{"compound": "SrGe2", "space_group": "Pnma", "system": "Ba substituting for Sr (9-fold site), 1 in 8", "method": "r2SCAN", "substitution energy [eV]": 0.03}
{"compound": "hexagonal Nb3Te4", "space_group": "No. 176", "system": "point defect Sn_Nb, 1 of 12 replaced", "method": "PET-OMAD-S (machine-learned potential)", "substitution energy [eV]": 2.13}
{"compound": "orthorhombic OPScSr", "space_group": "No. 26", "system": "point defect Cl_O, 1 of 8 replaced", "method": "optB88-vdW", "remark": "doubtful: it includes the strain energy of another functional's geometry", "substitution energy [eV]": 3.56}
{"compound": "stannite-type Cu2GeTe4Zn", "system": "point defect Ga_Cu, 1 of 8 replaced", "method": "r2SCAN", "substitution energy [eV]": 0.53}
{"compound": "tetragonal Ag2Bi2O2SSe", "space_group": "No. 99", "system": "point defect Sn_Bi (site 2 of 2), 1 of 8 replaced", "method": "r2SCAN+D3(BJ)", "substitution energy [eV]": 0.38}
{"compound": "tetragonal CdHg3Te4", "space_group": "No. 115", "system": "point defect Au_Hg (site 2 of 2), 1 of 12 replaced", "method": "r2SCAN", "substitution energy [eV]": 0.66}
{"compound": "tetragonal CoNi2Pt3Si6", "space_group": "No. 99", "system": "point defect Fe_Ni (site 1 of 2), 1 of 8 replaced", "method": "r2SCAN", "substitution energy [eV]": 0.64}
{"compound": "orthorhombic PSbSnZn", "space_group": "No. 24", "system": "point defect Pb_Sn, 1 of 8 replaced", "method": "HSE06", "remark": "doubtful: it includes the strain energy of another functional's geometry", "substitution energy [eV]": 0.60}
{"compound": "cubic InMgSc2", "space_group": "No. 225", "system": "point defect Zn_Mg, 1 of 8 replaced", "method": "HSE06", "substitution energy [eV]": -0.51}
{"compound": "tetragonal bismuth oxytelluride", "space_group": "No. 139", "system": "point defect Si_Te, 1 of 5 replaced", "method": "SOGGA", "remark": "doubtful: it includes the strain energy of another functional's geometry", "substitution energy [eV]": 3.23}
{"compound": "monoclinic Ba2GeSe4", "space_group": "No. 11", "system": "point defect Pb_Ge, 1 of 4 replaced", "method": "BLYP", "remark": "doubtful: it includes the strain energy of another functional's geometry", "substitution energy [eV]": 0.87}
{"compound": "WC-type zirconium monotelluride", "system": "point defect I_Te, 1 of 18 replaced", "method": "r2SCAN+D3(BJ)-ATM", "substitution energy [eV]": 1.24}